According to r2SCAN with HSE06 band edges, a native Zn interstitial (Zn_i) in smithsonite (zinc carbonate) [R-3c] (remark: further charges may be stable) has a zero-phonon line for hole capture in charge state +1 of 3.21 eV, a lattice reorganization energy λ (h⁺ capture, initial q = +1) of 1.49 eV, an average phonon energy for hole capture in charge state +1 of 68 meV, a lower-bound Huang-Rhys factor for capture of a hole by the defect with charge +1 of 21.9, a classical barrier ΔEb for non-radiative hole capture in the +1 charge state of 0.49 eV and an emission maximum assuming radiative hole capture by a center of charge +1 of 1.72 eV. According to evGW0, Ge5Si3 [P-43m] has a computed band gap of 1.19 eV. According to r²SCAN, Sc3HfP4 [Cmmm] has a real part of the dielectric function at 633 nm of 8.6 and an imaginary part of the dielectric function at 633 nm of 9.4. According to r2SCAN+rVV10, the P6_3mc BeO (11-20)/I4/mmm Sr4P2O (101) interface has a work of interfacial separation of 0.607 J/m^2, a shortest nearest-neighbour distance across the interface of 2.09 Å and an interface dipole barrier of 1.17 eV. At the r²SCAN level, CrCo6Al5 [Cmmm] shows a mean Bader effective charge QB of Cr of 0.68 e, a mean Bader effective charge QB of Co of -1.77 e and a mean Bader effective charge QB of Al of 1.99 e. According to r²SCAN, In2Mg15Ba2 [R-3m] has a n(Ba 5p) per atom summed over filled states of 6.0, an occupied Ba 5p band centre relative to EF of -13.78 eV, a n(In 5s) per atom summed over filled states of 1.6, an occupied In 5s band centre relative to EF of -5.34 eV, a n(In 5p) per atom summed over filled states of 3.4 and an occupied In 5p band centre relative to EF of -2.33 eV. According to HSE06, Na3ErI6 [C2] (remark: 4f levels left out) has a computed smallest direct gap of 4.46 eV and a computed electronic band gap Eg with SOC included of 4.04 eV. According to r²SCAN, RhYB4 [Pbam] has a mean ε2 over 800–2500 nm (interband only, no Drude term) of 20. At the HSE06 + SOC level, free carriers (electrons) in magnesium orthosilicate [P-3m1] shows a peak thermoelectric power factor per relaxation time at 300 K of 2.7 ×10¹⁰ W/(m K² s), a peak thermoelectric power factor per relaxation time at 600 K of 7.5 ×10¹⁰ W/(m K² s) and a peak thermoelectric power factor per relaxation time at 900 K of 14 ×10¹⁰ W/(m K² s). According to r²SCAN, AlPt12Y3 [P4/mmm] has a DOS at EF with SOC of 0.67 per eV per atom and a cohesive energy including spin-orbit coupling of 5.77 eV atom⁻¹. According to HSE06 with r2SCAN's spin-orbit shift, PtSTe/SnS bilayer has a computed band gap of the bottom layer of 2.126 eV and a computed band gap of the top layer of 1.230 eV. At the r²SCAN level, Al3Pt2Ir6Sc7CsTe2 [Pmmm] shows a formation energy from the elements of -1.18 eV atom⁻¹. At the GGA-PBEsol level, VTlF8 [Amm2] (under uniaxial strain of +2% in the [001] direction, other dimensions fixed) shows a computed minimum direct energy gap of 1.974 eV. At the GGA-PBEsol level, Ni6SnPb [Cmmm] shows a bulk elastic modulus of 180 GPa. At the PBEsol+U level, SrCuF4 [I4/mcm] shows a wavenumber of the highest-lying longitudinal polar phonon of 543 cm⁻¹. According to r2SCAN with HSE06 band edges, a Si-on-Ga substitution (SiGa) in Ga6Sr5O14 [P2_1/c] (Wyckoff position 4e at (0.39, 0.06, 0.21)) has an E(+/0) - E_VBM of 4.72 eV and an E_CBM - E(+/0) of 0.04 eV.